Simulation summary

monoclinic Cs2MoO2S2 (C2/c) by r2SCAN+rVV10 → cell volume (28 atoms) 770.8 Å³, volume per atom 27.53 Å³
rock-salt TiN (Fm-3m) by GFN1-xTB (tight binding) → cell volume (Z = 4) 73.32 Å³, volume per atom 9.165 Å³
orthorhombic InPtRh (Pnma) by GGA-PBE → cell volume (Z = 4) 198.8 Å³
tetragonal BaCuGe2Zn (I-4m2) by BEEF-vdW → cell volume 217.3 Å³, number of formula units Z 2